Calculated properties

formula & functional & remark & result \\
\hline
PtTl deposited on amorphous SiO$_2$ & r2SCAN with HSE06 band edges & a learned potential made the glass; doubtful & E$_F$ − E$_v$ at the interface 5.44 eV \\
crystalline HfZr deposited on amorphous HfO$_2$, with 4.5 O/nm² at the interface & r2SCAN with HSE06 band edges & a learned potential made the glass; doubtful & E$_F$ − E$_v$ at the interface 4.418 eV \\
amorphous Mg$_2$Pr$_2$O$_5$ deposited on GaN & r2SCAN with hybrid band edges & a learned potential made the glass; 4f levels left out & valence band offset (hole barrier) 0.794 eV \\
Zr$_3$Ni deposited on amorphous HfSiO$_4$ & r2SCAN with HSE06 band edges & a learned potential made the glass; doubtful & E$_F$ − E$_v$ at the interface 4.80 eV \\